First-principles data

[r2SCAN meta-GGA] triclinic Ca₈BaAsP₅ (space group P1): cell volume = 426.6 Å³, number of atoms in the cell = 15, volume per atom = 28.44 Å³
[DFT-LDA] trigonal ZrS₂ (zirconium sulfide) (space group P3̄m1): unit-cell volume (Z = 1) = 63.41 Å³, volume per atom = 21.14 Å³
[AM05+U] hexagonal LaIr₃B₂ (lanthanum iridium boride) (space group P6/mmm): unit cell volume = 81.60 Å³, number of atoms in the cell = 6
[DFT-LDA] ScB3N4 (space group P-6m2): unit cell volume (Z = 1) = 79.64 Å³, volume per atom = 9.955 Å³
[GGA-PBEsol] orthorhombic BaSrRhH₅ (barium strontium rhodium hydride) (space group Imm2): volume of the unit cell = 233.2 Å³, number of atoms in the cell = 16
[TM] cubic YPdP (yttrium palladium phosphide) (space group F4̄3m): unit cell volume = 238.5 Å³, number of atoms in the cell = 12, volume per atom = 19.87 Å³
[r2SCAN meta-GGA] MgRhGa2 (space group P21/c): cell volume = 259.8 Å³, number of formula units Z = 4, volume per atom = 16.24 Å³
[r2SCAN+rVV10] AgAsSe (space group Pnma): cell volume = 301.1 Å³, number of atoms in the cell = 12
[PET-OMAD-S (machine-learned potential)] CSi7 (space group P-4m2): volume of the unit cell = 137.9 Å³, number of formula units Z = 1
[GGA-PBE] orthorhombic intermetallic WAg (space group Cmmm): unit-cell volume (4 atoms) = 67.30 Å³
[MACE-MPA-0 (machine-learned potential)] cubic K₂TeCl₆ (space group Fm3̄m): conventional cell volume = 1131 Å³, number of formula units Z = 4, volume per atom = 31.42 Å³
[r2SCAN meta-GGA] tetragonal intermetallic Hf₂ZrRu₃ (space group P4/mmm): volume of the unit cell = 102.0 Å³, number of atoms in the cell = 6, volume per atom = 17.00 Å³
[r2SCAN meta-GGA] TiRu2NbO8 (space group Cmmm): cell volume V = 261.6 Å³, number of atoms in the cell = 24
[GGA-PBEsol] tetragonal intermetallic SmPd₆In (space group I4/mmm): unit-cell volume (32 atoms) = 525.4 Å³, volume per atom = 16.42 Å³
[r2SCAN meta-GGA] TiPdGe (space group F-43m): volume of the unit cell = 207.6 Å³, number of atoms in the cell = 12
[revPBE0] tetragonal Rb₂KTcO₄ (rubidium potassium technetium oxide) (space group I4̄): unit-cell volume (Z = 2) = 346.0 Å³, volume per atom = 21.62 Å³
[r2SCAN+D4] trigonal Mg₂SrP₂O₈ (space group P3̄): unit cell volume = 184.4 Å³, number of atoms in the cell = 13, volume per atom = 14.18 Å³
[mBEEF] YHfB4 (space group Immm): unit cell volume (Z = 2) = 129.2 Å³, volume per atom = 10.77 Å³
[GGA-PBEsol] orthorhombic intermetallic USn₂ (space group Cmmm): unit-cell volume (12 atoms) = 288.5 Å³, volume per atom = 24.04 Å³
[r2SCAN meta-GGA] Au2Al2Sn (space group I4/mmm): unit cell volume (Z = 2) = 194.5 Å³
[SevenNet-0+D3(BJ) (machine-learned potential)] rhombohedral InGaZnO₄ (indium gallium zinc oxide) (space group R3m): volume of the conventional unit cell (hexagonal axes) = 250.7 Å³, number of formula units Z = 3
[r2SCAN+D4] MgHg2S3 (space group Cc): cell volume V (24 atoms) = 589.8 Å³, volume per atom = 24.57 Å³
[r2SCAN+U+rVV10] Cs2CrF4 (space group P21/c): conventional cell volume (14 atoms) = 296.7 Å³
[MS2] In2Cu (space group Fm-3m): cell volume V (Z = 4) = 242.0 Å³